Calculated properties

Calculations on AgZnVO4 [I-4] with r²SCAN yield a cell volume V of 213.3 Å³, a number of formula units Z of 2 and a volume per atom of 15.24 Å³.
Calculations on La2NiCu2 [C2/m] with r²SCAN yield a cell volume V (20 atoms) of 438.0 Å³.
Calculations on CoMnO3 [R-3] with PBEsol yield a cell volume V (hexagonal axes, Z = 6) of 273.8 Å³ and a volume per atom of 9.128 Å³.
With LDA, we obtain for InSbTe3 [R3m] a cell volume V (hexagonal axes, 15 atoms) of 456.0 Å³.
With PBE, we obtain for GeSi7 [I-42m] a cell volume V of 334.2 Å³ and a number of formula units Z of 2.
Calculations on Pa6NCl15 [Im-3m] with r²SCAN+rVV10 yield a cell volume V (44 atoms) of 1156 Å³.
Calculations on CaAgOF [P4/nmm] with SevenNet-0 (machine-learned potential) yield a cell volume V (Z = 2) of 116.1 Å³.
Calculations on lanthanum tritelluride [Cmcm] with rev-vdW-DF2 yield a cell volume V (16 atoms) of 514.1 Å³.
With PBEsol, we obtain for HoB2 [P6/mmm] a cell volume V of 34.83 Å³, a number of formula units Z of 1 and a volume per atom of 11.61 Å³.
Calculations on Co2Al5 [P63/mmc] with r²SCAN yield a cell volume V (28 atoms) of 377.4 Å³.
Calculations on plattnerite (plumbic oxide) with LAK yield a cell volume V of 87.51 Å³, a number of atoms in the cell of 6 and a volume per atom of 14.59 Å³.
With r²SCANh, we obtain for CaMn2Sb2 [P42mc] a cell volume V of 537.8 Å³, a number of atoms in the cell of 20 and a volume per atom of 26.89 Å³.
Calculations on Na4UMo4O16 [I41/a] with r²SCAN yield a cell volume V of 1510 Å³ and a number of atoms in the cell of 100.
With PET-OMat-S (machine-learned potential), we obtain for Hf2VN3 [P2_1/m] a cell volume V of 130.6 Å³, a number of atoms in the cell of 12 and a volume per atom of 10.88 Å³.
Calculations on Ag2MgO4 [I4_1/a] with r²SCAN yield a cell volume V (Z = 4) of 318.9 Å³.
With PBEsol, we obtain for NaAg3Br3I [Cm] a cell volume V (16 atoms) of 498.5 Å³.